Calculated properties

Within r2SCAN, RuCoGaGe in No. 216 is found to have a unit cell volume (Z = 4) of 203.0 Å³. Y3S2 in No. 166 was studied in r2SCAN+SOC, where its unit cell volume (hexagonal axes) equals 364.2 Å³ and its number of formula units Z equals 3. Ag2PdO2 in Immm was studied in MACE-MPA-0 (machine-learned potential), where its unit cell volume equals 144.0 Å³ and its number of atoms in the cell equals 10. K2MoCl6 in Fm-3m was studied in PBE, where its unit cell volume (Z = 4) equals 1014 Å³. Within mBEEF, CsRbMgMnF6 in Pmmm is found to have a unit cell volume (Z = 1) of 152.5 Å³ and a volume per atom of 15.25 Å³. Within r2SCAN, Mg5PdZn in No. 123 is found to have a unit cell volume (Z = 1) of 139.5 Å³ and a volume per atom of 19.93 Å³. BaZrGe2 in No. 31 was studied in MACE-MPA-0 (machine-learned potential), where its unit cell volume equals 198.4 Å³ and its number of atoms in the cell equals 8. Within HSE06, GaAlNAs in No. 31 is found to have a unit cell volume (8 atoms) of 124.7 Å³. BN in No. 187 was studied in rev-vdW-DF2, where its unit cell volume equals 35.36 Å³, its number of formula units Z equals 2 and its volume per atom equals 8.840 Å³. Within r2SCAN+rVV10, Cu4AlP2 in P3m1 is found to have a unit cell volume of 99.96 Å³ and a number of formula units Z of 1. Within r2SCAN+U, Tl3Mn2SnF9 in P-3m1 is found to have a unit cell volume of 252.6 Å³ and a number of atoms in the cell of 15. CdPb3S3Se in No. 160 was studied in PET-MAD-S 1.6 (machine-learned potential), where its unit cell volume (hexagonal axes, 24 atoms) equals 614.6 Å³. Al2AsSb in No. 115 was studied in MACE-MPA-0 (machine-learned potential), where its unit cell volume equals 105.4 Å³ and its number of atoms in the cell equals 4. Within LDA, NiCuAl2 in P4/mmm is found to have a unit cell volume (Z = 1) of 47.26 Å³. Within vdW-DF-C09, Zr2HfN3 in No. 71 is found to have a unit cell volume (12 atoms) of 141.3 Å³ and a volume per atom of 11.77 Å³. TiCr2Po4 in C2/m was studied in r2SCAN, where its unit cell volume equals 390.6 Å³ and its number of formula units Z equals 2. W3PN2 in No. 155 was studied in LDA, where its unit cell volume (hexagonal axes) equals 207.7 Å³ and its number of atoms in the cell equals 18. Within PBEsol, Co4Ni in Immm is found to have a unit cell volume of 103.6 Å³ and a number of formula units Z of 2. Within EAM (force field), W2Co2CuAl3 in No. 47 (remark: doubtful: it relaxed to a cell whose proportions differ from the given one's by over 8%) is found to have a unit cell volume (Z = 1) of 117.4 Å³. Na2NiRhGe2 in No. 115 was studied in PBEsol, where its unit cell volume (Z = 1) equals 110.6 Å³. Within r2SCAN, dhcp La is found to have a unit cell volume (4 atoms) of 149.1 Å³ and a volume per atom of 37.27 Å³. Within r2SCAN+rVV10, Mg3Rh2Cu2CdSb4 in No. 6 is found to have a unit cell volume of 476.4 Å³, a number of atoms in the cell of 24 and a volume per atom of 19.85 Å³. Within r2SCAN+U, Na2ThPuF8 in I-4m2 is found to have a unit cell volume of 358.6 Å³ and a number of atoms in the cell of 24. W5Ta3Mo in Imm2 was studied in r2SCAN, where its unit cell volume (Z = 2) equals 297.1 Å³.